Computed values

CsAs in Cmcm was studied in PET-OMat-S (machine-learned potential), where its unit cell volume equals 318.7 Å³ and its number of atoms in the cell equals 8.

Within DFT (r2SCAN), IrNbTa$_{2}$ in No. 225 is found to have a unit-cell volume of 266.6 Å³ and a number of atoms in the cell of 16.